monoclinic Ti2AlInN [P2/c], periodic 2/2 multilayer
functional: r2SCAN
avg. distance from In to its 10 NNs: 2.981 Å
avg. distance from Al to its 10 NNs: 2.954 Å